trigonal AlGeP in P3m1
functional: HSE06 + spin-orbit coupling
S_undoped(900 K): -109 uV/K

rhombohedral Mg3Pd4Sb in R-3m
functional: r²SCAN
computed energy gap: 0.00 eV

orthorhombic MgNb2S4 in Pnnm
functional: r²SCAN
max. polar LO freq.: 437 cm-1

orthorhombic TaW4C5 in Amm2
functional: r²SCAN
magnetic moment: 0.00 μ_B/atom